First-principles data

According to DFT (r2SCAN), Cu2LiSi (space group #225) has a unit-cell volume (16 atoms) of 185.3 Å³ and a volume per atom of 11.58 Å³. At the DFT (r2SCAN) level, Mn2O6SbV (space group #14) (remark: not the ground state) shows a volume of the unit cell of 215.8 Å³ and a number of formula units Z of 2. According to r2SCAN+rVV10, Mg2Te4Zr (space group #10) has a cell volume V (Z = 1) of 200.8 Å³ and a volume per atom of 28.69 Å³. According to DFT (r2SCAN), Sc6Ni16Si7 (space group Fm-3m) has a unit cell volume of 1464 Å³, a number of atoms in the cell of 116 and a volume per atom of 12.62 Å³. At the DFT-PBEsol level, N3RhTi4 (space group #194) shows a unit-cell volume of 170.7 Å³, a number of formula units Z of 2 and a volume per atom of 10.67 Å³. At the r2SCAN+U level, Ca2CrNbO6 (space group I4/m) shows a volume of the conventional unit cell (20 atoms) of 230.8 Å³. At the DFT (r2SCAN) level, Y3Mn2N5 (space group Immm) shows a conventional cell volume of 249.8 Å³ and a number of formula units Z of 2. According to DFT (r2SCAN), AuNa2P (space group #63) has a unit cell volume of 341.1 Å³ and a number of atoms in the cell of 16. At the r2SCAN+D3(BJ)-ATM level, AgCl3Mg (space group #148) shows a unit-cell volume (hexagonal axes, Z = 6) of 659.0 Å³. At the DFT (r2SCAN) level, AlCa2GaO10Ta2 (space group #5) shows a volume of the unit cell of 408.8 Å³ and a number of formula units Z of 2. According to DFT-PBEsol, zinc-blende GaSb (space group F-43m) has a cell volume V of 228.4 Å³ and a number of formula units Z of 4. At the hybrid DFT (HSE06) level, CHf2N (space group #58) shows a unit cell volume (Z = 2) of 96.56 Å³. According to DFT (r2SCAN), At2CsFr (space group #123) has a unit cell volume of 215.7 Å³ and a number of atoms in the cell of 4. At the revTPSS level, HfO3Pb (space group #99) shows a unit cell volume of 70.64 Å³ and a number of atoms in the cell of 5. According to rMS-RPBEl, AlLuNi4 (space group #216) has a unit-cell volume of 316.6 Å³, a number of formula units Z of 4 and a volume per atom of 13.19 Å³. According to r2SCAN+rVV10, Sc2FeVO6 (space group R3) has a volume of the conventional unit cell (hexagonal axes) of 321.5 Å³, a number of atoms in the cell of 30 and a volume per atom of 10.72 Å³. According to MACE-MPA-0 (machine-learned potential), MgY2O4 (space group I4/mmm) has a cell volume V (14 atoms) of 172.1 Å³. At the hybrid DFT (HSE06) level, Al2AsGa2P3 (space group #156) shows a conventional cell volume of 168.5 Å³ and a number of formula units Z of 1. According to DFT-PBEsol, Cl3Rb (space group #139) has a unit cell volume (8 atoms) of 210.1 Å³ and a volume per atom of 26.26 Å³. At the DFT-PBE level, BiLiO3 (space group #167) shows a unit cell volume (hexagonal axes) of 372.1 Å³ and a number of formula units Z of 6. According to hybrid DFT (HSE06), Nb3VMoC5 (space group Cm) has a volume of the conventional unit cell of 208.8 Å³ and a number of atoms in the cell of 20. According to DFT-PBEsol, RuTi5 (space group #65) has a cell volume V of 189.0 Å³, a number of formula units Z of 2 and a volume per atom of 15.75 Å³. At the SCAN+rVV10 level, SbAsSSe2 (space group C2/m) shows a volume of the unit cell of 487.2 Å³ and a number of formula units Z of 4. According to r2SCAN+rVV10, Br8PmTa (space group #2) has a volume of the conventional unit cell (Z = 4) of 1292 Å³. According to vdW-DF-cx, InLaO4Rb2 (space group #10) has a unit cell volume of 140.8 Å³ and a number of atoms in the cell of 8. At the rev-vdW-DF2 level, Mo2Nb2Se3Te5 (space group #156) shows a unit cell volume of 289.2 Å³ and a number of atoms in the cell of 12. At the r2SCAN+rVV10 level, F6GePt (space group #12) shows a volume of the conventional unit cell (16 atoms) of 203.8 Å³ and a volume per atom of 12.74 Å³. At the PET-OMat-S (machine-learned potential) level, Al2GaSb3 (space group #119) shows a conventional cell volume of 362.0 Å³, a number of formula units Z of 2 and a volume per atom of 30.16 Å³. At the DFT (r2SCAN) level, Br3CsSr (space group #62) shows a volume of the conventional unit cell of 822.4 Å³ and a number of atoms in the cell of 20. At the DFT (r2SCAN) level, Hf4NiCuP2 (space group Pm) shows a cell volume of 130.1 Å³, a number of formula units Z of 1 and a volume per atom of 16.26 Å³. At the DFT-PBEsol level, ordered ZnSe0.4Te0.6 (space group #160) shows a cell volume V (hexagonal axes) of 769.5 Å³, a number of atoms in the cell of 30 and a volume per atom of 25.65 Å³. According to DFT (r2SCAN), BiC6Hf4Sc4 (space group #10) has a volume of the unit cell (15 atoms) of 240.5 Å³.